DFT results

Al3InSe4 (Pm-3m, cubic), -0.8% [110] uniaxial strain; PET-MAD-S 1.6 (machine-learned potential); energy relative to the unstrained cell: 0.355 meV/atom; uniaxial stress, positive in tension: -0.606 GPa
PtCrTaO6 (P4_2nm, tetragonal); PBEsol+U; static permittivity: 17.1
Ca2In3GaB4O14 (R3, rhombohedral); HSE06 hybrid DFT (remark: doubtful: it includes the strain energy of another functional's geometry); energy of formation: -2.33 eV per atom
PbTiO3 (C2/c, monoclinic); r2SCAN meta-GGA; electron mass (at 23° from the normal to the ab plane): 1.2 m_e; electron mass (at 4° from [101]): 2.1 m_e; electron mass (along b): 5.9 m_e
Al3VO4Cl4 (Fmm2), on the lattice of Sc3VO4Cl4; HSE06+D3(BJ); lowest optical phonon at the zone centre (negative if imaginary): 79.21 cm⁻¹
B-Ta2O5 (C2/c), interstitial Cu; HSE06 hybrid DFT (remark: further charges may be stable); emission width at 300 K (hole capture at charge +1): 0.72 eV
Ca3Ir(CN)3 (P63/m), electrons; HSE06+SOC; Seebeck coefficient at 300 K (doping 1e+18 per cm³): -457 μV/K; Seebeck coefficient at 300 K (doping 1e+19 per cm³): -263 μV/K; Seebeck coefficient at 300 K (doping 1e+20 per cm³): -99 μV/K; Seebeck coefficient at 300 K (doping 1e+21 per cm³): -24 μV/K
CoNi5Al2 (I4/mmm, tetragonal), in the unit cell of Ni5PtAl2; HSE06 hybrid DFT; net moment: 0.48 μB per atom
Ac2NbVO6 (R-3); r2SCAN+U; electron mass (in the ab plane): 1.6 m_e; electron mass (along c): 1.6 m_e
BaCu2O2 (I4_1/amd, tetragonal), Cu self-interstitial, at the chemical potential limit most favorable to the defect; r2SCAN with HSE06 band edges; formation energy with Fermi level at valence band top (charge +1): 0.34 eV
B19 WIr, (010) biaxial strain, ε = -2.25%; r2SCAN meta-GGA; density of states within about 0.2 eV of the Fermi level: 0.567 states/eV per atom; mean Fermi velocity: 6.101 10⁵ m/s; energy relative to the unstrained cell: 38.09 meV/atom; mean in-plane stress, positive in tension: -18.88 GPa
Ba3V2O8(01-12)/PdS2(001) heterostructure; r2SCAN+rVV10 with HSE06 band edges; valence offset (film less substrate): -1.81 eV; conduction offset (film less substrate): 2.63 eV
paramontroseite VO2; r2SCAN+U; wavelength (dip in reflectance): 620 nm; reflectance (dip in reflectance): 9 %
C14H10F4I2N6 (P2_1/c, monoclinic); r2SCAN+rVV10; electrons per atom (filled shells, C 2p): 2.5; band centre from the valence band top (filled shells, C 2p): -5.74 eV; electrons per atom (filled shells, H 1s): 0.6; band centre from the valence band top (filled shells, H 1s): -6.78 eV; electrons per atom (filled shells, N 2p): 3.8; band centre from the valence band top (filled shells, N 2p): -4.71 eV
Hf3Ge2 (P4/mbm, tetragonal), strained +6.75% in shear between [001] and [110]; r2SCAN meta-GGA; density of states within about 0.2 eV of the Fermi level: 0.614 states/eV per atom; energy relative to the unstrained cell: 29.12 meV/atom; shear stress: 7.344 GPa
C9H15ClN2O3 (P2_1, monoclinic); r2SCAN+rVV10; elastic constant (C11): 21.3 GPa; elastic constant (C12): 14.8 GPa; elastic constant (C13): 12.7 GPa; elastic constant (C22): 15.4 GPa; elastic constant (C23): 11.2 GPa; elastic constant (C33): 37.6 GPa
Ti3Nb3Au2 (R32, rhombohedral); DFT (PBEsol) (remark: without LO-TO splitting); top optical phonon: 325 cm⁻¹
Ga5PAs4 (I-4m2, tetragonal); r2SCAN meta-GGA; volume: 22.2 Å³ per atom
ErAgTe2(100) (P-42_1m, tetragonal), 3.5 Å thick film; HSE06 hybrid DFT (remark: doubtful); calculated band gap: 1.16 eV
Cu3Ga2AlO6 (P6_3/mcm, hexagonal); r2SCAN+U; density: 5.92 g/cm³; energy above competing phases: 5 meV/atom
C5H6FN3O3 (P2_1/m, monoclinic); r2SCAN+rVV10 shifted to the HSE06 gap; refractive index at 589 nm (along b): 1.44; refractive index at 589 nm (at 42° from a): 1.74; refractive index at 589 nm (at 41° from c): 1.97
YAgTe2 (C2, monoclinic); r2SCAN+rVV10; energy above hull: 60 meV/atom; cohesive energy: 4.15 eV/atom; density: 6.48 g/cm³; formation energy with spin-orbit coupling: -1.015 eV/atom [observed: YAgTe2 (trigonal, CuScS2 type, P3m1): density 6.6 g/cm³ (X-ray)]
FeCo2Sn3 (Pmma, orthorhombic); r2SCAN meta-GGA; density: 8.37 g/cm³; energy above competing phases: 141 meV/atom; cohesive energy: 3.92 eV/atom; states at Fermi level: 0.53 per eV per atom
CaAuAs (P6_3/mmc, hexagonal); r2SCAN meta-GGA; permittivity at 633 nm (ε1): 21; permittivity at 633 nm (ε2): 19